Co2Pt2PdNi [P4mm], +1.5% biaxial strain in the (001) plane, other dimensions held
functional: AM05
magnetization M: 0.93 Bohr magnetons per atom

Mn$_{2}$NbHf [I4/mmm, No. 139]
functional: DFT (r2SCAN)
magnetization M: 0.00 Bohr magnetons per atom

Zr$_{4}$Mg$_{2}$Sc [Cmmm, No. 65]
functional: DFT (r2SCAN)
magnetization M: 0.20 Bohr magnetons per atom

Ag$_{3}$V [I4/mmm, No. 139]
functional: DFT (LDA)
remark: not the ground state
magnetization M: 0.67 Bohr magnetons per atom